Calculated properties

When monoclinic V3CeCa3NaO13 (No. 4) is calculated with r2SCAN+U, the energy to create one oxygen vacancy on a crystal facet is 4.08 eV.